Calculated properties

Compound & Space group & Theory & Remark & Result \\
\hline
Ge/ZnSe₀.₈₁₂₅Te₀.₁₈₇₅, (110) orientation, at the in-plane lattice constant of Ge & - & HSE06 + SOC & this method failed a lab check: barrier for electrons & conduction band offset (ZnSe₀.₈₁₂₅Te₀.₁₈₇₅ relative to Ge) 0.142 eV \\
tetragonal HfPd₄Pt₄ & I4/mmm, #139 & DFT-r2SCAN & - & product of resistivity and electron mean free path along the least favourable axis 8.80 ×10⁻¹⁶ Ω m² \\